DFT results

When B2 ZnEr (Pm-3m) is calculated with PET-OMat-S (machine-learned potential), the unit cell volume (Z = 1) is 44.20 Å³.
When AgZn intermetallic (R-3m) is calculated with MACE-MPA-0 (machine-learned potential), the unit cell volume (hexagonal axes) is 98.56 Å³ and the number of formula units Z is 3.
We ran PET-OMAD-S (machine-learned potential) on InGa2AlAs3N (Cm) and found that its unit cell volume (16 atoms) is 329.8 Å³.
We ran MACE-MPA-0+D3(BJ) (machine-learned potential) on AsTaO4 (Pnc2) and found that its unit cell volume is 154.1 Å³ and its number of atoms in the cell is 12.
When Zr3GaAl3 (C2/m) is calculated with r²SCAN, the unit cell volume (28 atoms) is 534.5 Å³ and the volume per atom is 19.09 Å³.
When Ca2MgNi4Ga3 intermetallic (P-4m2) is calculated with r²SCAN, the unit cell volume (Z = 1) is 169.2 Å³.
We ran r2SCAN+D4 on WO3N (I4mm) and found that its unit cell volume is 398.6 Å³ and its number of atoms in the cell is 20.
When tantalum vanadium silicide (TaVSi) (Pnma) is calculated with r²SCAN, the unit cell volume is 173.7 Å³ and the number of formula units Z is 4.
We ran PET-MAD-S 1.6 (machine-learned potential) on TaSi2 (Fddd) and found that its unit cell volume (24 atoms) is 343.2 Å³ and its volume per atom is 14.30 Å³.
We ran GGA-PBEsol on Mn2CoPtNi12 intermetallic (I4/mmm) and found that its unit cell volume (32 atoms) is 350.9 Å³.
We ran r2SCAN+rVV10 on potassium thallium indium iodide (K2Tl3InI6) (C2/m) and found that its unit cell volume (24 atoms) is 1013 Å³.
When SnAt2 (R-3m) is calculated with r2SCAN+rVV10, the unit cell volume (hexagonal axes, 18 atoms) is 772.9 Å³.
When C10H12P2 (P-1) is calculated with rVV10, the unit cell volume (Z = 2) is 493.0 Å³ and the volume per atom is 10.27 Å³.
When HgZn4S3Se2 (R3m) is calculated with r²SCAN, the unit cell volume (hexagonal axes) is 658.6 Å³ and the number of formula units Z is 3.
When rocksalt lead sulfide is calculated with LDA, the unit cell volume (Z = 4) is 196.1 Å³.
We ran GAM on GaBiSe2 (R-3m) and found that its unit cell volume (hexagonal axes, 12 atoms) is 366.1 Å³.
When neodymium oxysulfide (P-3m1) is calculated with r2SCAN+rVV10, the unit cell volume (Z = 1) is 92.40 Å³.
We ran MACE-MPA-0 (machine-learned potential) on HfZr2CN2 (I4mm) and found that its unit cell volume (12 atoms) is 146.8 Å³ and its volume per atom is 12.23 Å³.
When MoW3 (R-3m) is calculated with EAM (force field), the unit cell volume (hexagonal axes, 12 atoms) is 190.5 Å³ and the volume per atom is 15.87 Å³.
We ran r2SCAN+U on Cu2FeSbO6 (P1) and found that its unit cell volume (10 atoms) is 106.2 Å³ and its volume per atom is 10.62 Å³.
We ran rMS-RPBEl on Ta2V2WRu intermetallic (P4mm) and found that its unit cell volume (6 atoms) is 91.23 Å³ and its volume per atom is 15.21 Å³.
We ran PET-OMat-S (machine-learned potential) on HfCuSn intermetallic (P63mc) and found that its unit cell volume is 112.4 Å³ and its number of atoms in the cell is 6.
When lithium gadolinium telluride (LiGdTe2) (R-3m) is calculated with r2SCAN+rVV10, the unit cell volume (hexagonal axes) is 346.4 Å³, the number of atoms in the cell is 12 and the volume per atom is 28.87 Å³.
When Th4H3(NH2)N4 (P1) is calculated with r2SCAN+rVV10, the unit cell volume is 192.1 Å³ and the number of atoms in the cell is 14.
When ScAl3C3 (P63/mmc) is calculated with r²SCAN, the unit cell volume (Z = 2) is 162.1 Å³.
When PbAlO(BO3) (Pnma) is calculated with HSE06+D3, the unit cell volume is 315.3 Å³ and the number of atoms in the cell is 28.
When thallium aluminum oxide (TlAlO2) (Fd-3m) is calculated with GGA-PBEsol, the unit cell volume (Z = 8) is 512.9 Å³.
We ran PET-OMAD-S+D3(BJ) (machine-learned potential) on C24H18N6 (P-1) and found that its unit cell volume is 465.6 Å³ and its number of atoms in the cell is 48.
When BaLaZn2In2 intermetallic (P-3m1) is calculated with r2SCAN+SOC, the unit cell volume (6 atoms) is 172.1 Å³ and the volume per atom is 28.68 Å³.
When GdFe2 (F-43m) is calculated with GGA-PBEsol, the unit cell volume is 361.9 Å³ and the number of atoms in the cell is 24.
When Si2O3ClF (P3) is calculated with r2SCAN+rVV10, the unit cell volume (7 atoms) is 129.5 Å³.
We ran r2SCAN+rVV10 on lanthanum gold bismuth antimonide (La5Au2Bi3Sb2) (P-3m1) and found that its unit cell volume (Z = 1) is 375.7 Å³.